Calculated properties

| Crystal | Space group | Functional | Remark | Result |
|---|---|---|---|---|
| ZrTi2Ta | P4/mmm | r2SCAN | - | electric field gradient V_zz at Zr -5.51 ×10²¹ V/m²; zirconium electric field gradient (EFG) asymmetry parameter 0.00; absolute value of eQV_zz/h at the zirconium nucleus 23.4 MHz; highest-frequency Zr NQR line 7.03 MHz; electric field gradient V_zz at Ti 0.81 ×10²¹ V/m²; titanium electric field gradient (EFG) asymmetry parameter 0.00 |
| a-Ge0.33Te0.3Sb0.26S0.11 | - | r²SCAN+rVV10 | a learned potential made the glass | dens. 5.413 g/cm³; Young's modulus (Y) 30.793 GPa; average coordination number 2.990; avg. bond length 2.675 Å; energy of formation 0.028 eV/atom |